| compound | symmetry | system | method | result |
|---|---|---|---|---|
| ZrTiSn(001) slab | P4/nmm | 7.7 Å thick | v2-sregTM | near-Fermi-level density of states (DOS, window half-width ≈ 0.2 eV) 0.754 states/eV per atom |
| Sc5Ag4Al(110) slab | P4/mmm | 4.8 Å thick | HSE12 | near-Fermi-level density of states (DOS, window half-width ≈ 0.2 eV) 0.650 states/eV per atom |
| InN (indium nitride) | P-6m2 | - | DFT (PBEsol) | near-Fermi-level density of states (DOS, window half-width ≈ 0.2 eV) 0.191 states/eV per atom; Fermi-surface average of v_F 3.936 10⁵ m/s |
| MoRu7 | Fmm2 | - | DFT-LDA | near-Fermi-level density of states (DOS, window half-width ≈ 0.2 eV) 0.776 states/eV per atom |
| Pt2Si3 | P-3m1 | cell parameters taken from Pt2Al3 | r2SCAN meta-GGA | near-Fermi-level density of states (DOS, window half-width ≈ 0.2 eV) 0.416 states/eV per atom |
| CoPt2Ni2Si4 | - | (11-20) film, roughly 8 angstroms thick | N12 | near-Fermi-level density of states (DOS, window half-width ≈ 0.2 eV) 0.649 states/eV per atom |
| InB2NSb2 | P3m1 | cell parameters taken from GaB2NSb2 | rMS-RPBEl | near-Fermi-level density of states (DOS, window half-width ≈ 0.2 eV) 0.071 states/eV per atom |
| FePtPd3Ni3 | Pmm2 | - | GAM | near-Fermi-level density of states (DOS, window half-width ≈ 0.2 eV) 1.216 states/eV per atom; spin polarization near E_F -72.16 %; largest on-site spin moment 3.258 μB |
| Mo2TiSi3 | Amm2 | [010] axis strained uniaxially by +1.5% | HSE06 hybrid DFT | near-Fermi-level density of states (DOS, window half-width ≈ 0.2 eV) 0.079 states/eV per atom; energy relative to the unstrained structure 3.218 meV atom⁻¹; uniaxial stress (tension positive) 4.832 GPa |
| Y5PtAu4(110) slab | P4/mmm | 7.5 Å thick | HSE06 hybrid DFT | near-Fermi-level density of states (DOS, window half-width ≈ 0.2 eV) 0.677 states/eV per atom |
| BaCuSi | P4/nmm | - | HSE12+SOC | near-Fermi-level density of states (DOS, window half-width ≈ 0.2 eV) 0.387 states/eV per atom |
| KNi2Sb2P2(100) slab | Immm | 15.7 Å thick | DFT-LDA | near-Fermi-level density of states (DOS, window half-width ≈ 0.2 eV) 0.472 states/eV per atom |